Calculated properties

HSE run on LiBaCl3 (R-3c, rhombohedral) finished: theoretical band gap = 6.31 eV
DFT-LDA run on AsCl5 (P21/c, monoclinic) finished: theoretical band gap = 1.25 eV